First-principles data

Pm-3m VTc(100) on P42/mcm AgTaF6(001) by r2SCAN+rVV10 -> shortest film–substrate distance 1.96 Å, potential step due to the interface dipole -0.134 eV
β-Mo2N(001) grown on rhombohedral CaSnF6(11-20) by r2SCAN+rVV10 -> shortest film–substrate distance 1.99 Å, potential step due to the interface dipole -1.18 eV
cubic FeNi3(110) grown on cubic HfO2(110) by r2SCAN+rVV10 -> shortest film–substrate distance 1.93 Å, potential step due to the interface dipole 1.06 eV
tetragonal TiAl(110) grown on cubic Li3Sb(111) by r2SCAN+rVV10 -> shortest film–substrate distance 2.51 Å, potential step due to the interface dipole 1.52 eV
C2/m TaAs2(20-1) on P-6m2 InSe(0001), fit 2 by r2SCAN+rVV10 -> shortest film–substrate distance 3.19 Å, potential step due to the interface dipole 0.186 eV
Fm-3m VN(100) on Pnma YAlO3(001), fit 2 by r2SCAN+rVV10 -> shortest film–substrate distance 1.96 Å, potential step due to the interface dipole 0.206 eV
cubic TiN(100) grown on half-Heusler LiZnN(100) by r2SCAN+rVV10 -> shortest film–substrate distance 1.91 Å, potential step due to the interface dipole -0.195 eV
tetragonal Ta4N5(100) grown on monoclinic Zn2V2O7(111) by r2SCAN+rVV10 -> shortest film–substrate distance 1.94 Å, potential step due to the interface dipole -2.12 eV